Computed values

Compound & Space group & Case & Method & Remark & Result \\
\hline
TlFeC3O4N & P213, #198 & - & DFT (r2SCAN) & - & C 2p electron count per atom (filled states) 2.2; carbon 2p band centre (filled states only, valence band top at zero) -5.84 eV; O 2p electron count per atom (filled states) 4.3; oxygen 2p band centre (filled states only, valence band top at zero) -6.24 eV; N 2p electron count per atom (filled states) 3.0; nitrogen 2p band centre (filled states only, valence band top at zero) -6.21 eV \\
Mg3Rh4Ge & P4/mmm, #123 & - & DFT (r2SCAN) & - & spectral width of the indefinite-permittivity range 0.00 eV; mean interband ε″ (800–2500 nm) 19 \\
Ag5Au2Al & Pbam, #55 & - & DFT (r2SCAN) & - & incompressibility 117 GPa \\
WReAlSi & P4/nmm, #129 & - & DFT (r2SCAN) & - & average volume per atom 14.1 Å³/atom \\
Sc3CoPd2 & P4/mmm, #123 & - & DFT (r2SCAN) & - & ρ × λ (worst axis) 46.8 ×10⁻¹⁶ Ω m² \\
CaSbO3 & C2/m, #12 & at the lattice parameters of SrSbO3 & DFT (r2SCAN) & - & Debye temperature (elastic) 402.8 K \\
spinel MgCr2O4 & - & temperature: 300 & hybrid DFT (HSE06) & without scattering by spins & maximum directional lattice thermal conductivity κ_lat at T = 300 K (BTE with HSE06 force constants) 60.43 W/(m K); HSE06-BTE average κ_lat at 300 K with no isotope scattering 61.61 W/(m K); lattice thermal conductivity κ_a at 300 K (Boltzmann transport, HSE06 hybrid functional) 60.43 W/(m K); HSE06 phonon thermal conductivity in the b direction at 300 K from Boltzmann transport theory 60.43 W/(m K); κ_L,c (300 K, BTE, HSE06) 60.43 W/(m K) \\
La2SiO4(CN2) & P21/c, #14 & - & DFT (r2SCAN) & - & hull distance 0.0 meV/atom; E_coh 6.72 eV per atom; ρ 5.06 g/cm³ \\
Fe2CoGa & F-43m, #216 & - & SevenNet-l3i5 (machine-learned potential) & - & minimum optical phonon frequency ω_min at the Γ point (imaginary modes negative) 147.2 cm⁻¹ \\
Pnma CaZrO3(001) on I-42d CuInSe2(110) & - & - & r²SCAN+rVV10 & - & interfacial work of separation 1.06 J/m^2; minimum interfacial distance 1.95 angstrom; interface dipole Δ -1.10 eV \\
C12H20CoN10O6 & P-1, #2 & - & r²SCAN+rVV10 & - & average volume per atom 9.2 Å³/atom \\
Cr2Mn3Ga & P-3m1, #164 & - & DFT (r2SCAN) & - & maximum atomic magnetic moment μ_max 3.71 μB; μ_0M 0.63 T; absolute spin polarisation at the Fermi level 20 % \\